monoclinic Au₂ZnSiS₂Te₂ in No. 5
functional: r²SCAN
unit cell volume: 394.9 Å³
number of formula units Z: 2
volume per atom: 24.68 Å³

Pt4AuCuSn2 in Amm2
functional: SOGGA
unit cell volume (16 atoms): 254.7 Å³

monoclinic Co₂Ni₂Ir in No. 12
functional: r²SCAN
unit cell volume: 115.3 Å³
number of formula units Z: 2

rhombohedral ZnSe (zinc monoselenide) in No. 160
functional: LDA
unit-cell volume (hexagonal axes): 387.7 Å³
number of atoms in the cell: 18

rhombohedral Ti₄Ni₃Rh in No. 166
functional: r²SCAN
unit-cell volume (hexagonal axes, Z = 3): 329.8 Å³

orthorhombic BeZnCd₂SeTe₃ in No. 38
functional: AM05+U
volume of the conventional unit cell (Z = 2): 446.7 Å³

trigonal SnAsF in No. 156
functional: optB88-vdW
volume of the conventional unit cell (3 atoms): 67.64 Å³
volume per atom: 22.55 Å³

rhombohedral H₆S₂IBr in No. 160
functional: rev-vdW-DF2
cell volume (hexagonal axes): 503.6 Å³
number of formula units Z: 3

monoclinic Zn₄Te₃S in No. 8
functional: r²SCAN
unit cell volume: 419.0 Å³
number of formula units Z: 2
volume per atom: 26.19 Å³

In3GaP3Sb in R3m
functional: PBEsol
volume of the unit cell (hexagonal axes): 627.3 Å³
number of atoms in the cell: 24

α-MgCl2 in R-3m
functional: PBE+D3(BJ)
unit-cell volume (hexagonal axes): 199.1 Å³
number of formula units Z: 3

Zn2AlSn5 in P-1
functional: r²SCAN
volume of the conventional unit cell (16 atoms): 452.2 Å³
volume per atom: 28.26 Å³

Ba3Hf2ZrO9 in P-3m1
functional: PBEsol
unit-cell volume: 217.9 Å³
number of formula units Z: 1

monoclinic Tl₃PmAc₂S₆ in No. 12
functional: r2SCAN+rVV10
volume of the unit cell (Z = 2): 710.4 Å³

monoclinic ordered In₀.₂₅Al₀.₇₅P₀.₅Sb₀.₅ in No. 6
functional: PBE+D3
cell volume: 207.6 Å³
number of atoms in the cell: 8

cubic Zr₂Pt₆B in No. 225
functional: r²SCAN
volume of the unit cell (Z = 4): 564.6 Å³
volume per atom: 15.68 Å³

Cu9Hg2Ge in P4/mmm
functional: PBEsol
unit cell volume: 156.9 Å³
number of atoms in the cell: 12

delafossite copper scandium oxide in No. 166
functional: rigid-ion Morse (force field)
unit cell volume (hexagonal axes, 12 atoms): 152.7 Å³
volume per atom: 12.72 Å³

PbCdTe2 in R-3m
functional: PBEsol
unit cell volume (hexagonal axes, Z = 3): 361.1 Å³

monoclinic KLaSiS₄ in No. 4
functional: r²SCAN
conventional cell volume (Z = 2): 367.8 Å³
volume per atom: 26.27 Å³

tetragonal MgFe₂B₂ in No. 139
functional: r²SCAN
remark: not the ground state; doubtful
unit cell volume (10 atoms): 99.65 Å³

Hf2Mo2SSe5Te2 in Pm
functional: rVV10
unit-cell volume (12 atoms): 289.7 Å³

monoclinic Ti₂MnSeS₅ in No. 8
functional: r2SCAN+rVV10
unit-cell volume: 351.0 Å³
number of atoms in the cell: 18

monoclinic HgS (mercury(II) sulfide) in No. 15
functional: r2SCAN+rVV10
volume of the unit cell: 194.6 Å³
number of atoms in the cell: 8